Within r2SCAN+U, F₆FeLi₂Na (R3, no. 146) is found to have a polarization switching barrier of 20.2 meV per atom.